Simulation summary

[r2SCAN and r2SCAN+rVV10] monoclinic LaAgSe2 (P21/c): static relative permittivity = 18.8
[r2SCAN+rVV10] Bi2PN (P-62m): calculated density = 7.55 g/cm^3, energy above the lowest-energy combination of other phases = 357 meV atom⁻¹, crystal binding energy relative to isolated atoms = 3.19 eV per atom, DOS at EF = 0.39 per eV per atom
[r2SCAN meta-GGA] monoclinic CoU2S5 (C2/c), at T = 300 K: κL ∥ a (within one 100 nm grain) = 1.0 W/m-K, intragranular κ_lat along the b axis (grain size 100 nm) = 0.82 W/m-K, single-grain lattice thermal conductivity κl (c axis, 100 nm grain) = 1.0 W/m-K
[r2SCAN meta-GGA] L12 Pt3Ag (Pm-3m), at T = 300 K (remark: metallic, and in good metals electrons carry most of the heat; the lattice part leaves out scattering by electrons, so may be too high): Wiedemann–Franz electronic thermal conductivity at 300 K = 82 W/m-K, lattice contribution to the thermal conductivity = 5.3 W/m-K, phonon thermal conductivity of the isotopically pure crystal = 5.3 W/m-K, κL at 100 nm grain size = 4.1 W/m-K, phononic thermal diffusivity = 2.1 mm²/s, CV = 2.57 MJ/(m³ K), heat-capacity-weighted anharmonic phonon linewidth as a percentage of frequency = 1.8
[r2SCAN + spin-orbit coupling] Ti2CS (P63/mmc), holes (remark: The undoped crystal's own electrons and holes change the coefficient by 10 μV/K or more up to 10²¹ per cm³ at 300 K, up to 10²¹ at 600 K and up to 10²¹ at 900 K, and the second set's often at heavier doping and lower temperature too. Those values, of which some even have their sign reversed, hang on the overlap, and on giving electrons and holes the same relaxation time. r2SCAN can close a real gap): thermoelectric power at 300 K and a carrier density of 1e+18 cm⁻³ = -23 μV/K, thermoelectric power at 300 K and a carrier density of 1e+19 cm⁻³ = -23 μV/K, thermoelectric power at 300 K and a carrier density of 1e+20 cm⁻³ = -22 μV/K, thermoelectric power at 300 K and a carrier density of 1e+21 cm⁻³ = -6 μV/K
[r2SCAN meta-GGA] rhombohedral Y3IrO6 (R-3): highest lattice vibrational frequency = 652 cm-1, maximum longitudinal phonon frequency at the Gamma point = 647 cm-1, ⟨ωph⟩ = 330 cm-1, first-moment Debye temperature = 633 K, widest phononic band gap = 18 cm-1, ZPE = 61.4 meV atom⁻¹
[r2SCAN meta-GGA] orthorhombic ordered AlAs0.75Sb0.25 (Pmm2), under an applied pressure of 3 GPa: min. optical phonon freq. at Γ (imag. as negative) = 70.00 cm-1, average lattice thermal conductivity at 300 K = 52.19 W/m-K, isotropic average of the lattice thermal conductivity tensor at 300 K in the absence of isotopic disorder = 52.91 W/m-K
[r2SCAN with HSE06 band edges] orthorhombic Ga3Al2P3S3 (Pmm2), V(P), 1c site at fractional coordinates (0.5, 0, 0.74), growth optimized for forming this defect (remark: further charges may be stable): defect formation energy at the valence band maximum (q = +3) = 1.18 eV, defect formation energy at the valence band maximum (q = +2) = 1.42 eV, defect formation energy at the valence band maximum (q = +1) = 1.51 eV, defect formation energy at the valence band maximum (q = 0) = 2.63 eV, defect formation energy at the valence band maximum (q = -1) = 3.77 eV, defect formation energy at the valence band maximum (q = -2) = 6.17 eV